HSE06+D3 run on triclinic C₈H₂₀Cu₂I₂N₄S₄ [No. 2], -0.75% (010) biaxial strain finished: computed band gap = 3.29 eV